DFT results

- Ag1 F6 V1 (space group P4_2/mcm, #132): r²SCAN (remark: has imaginary modes; without LO-TO splitting) highest phonon wavenumber at q = 0 (without LO–TO splitting) 718 1/cm
- Al1 La2 O6 Sc1 (space group R-3, #148): r²SCAN (remark: without LO-TO splitting) highest phonon wavenumber at q = 0 (without LO–TO splitting) 731 1/cm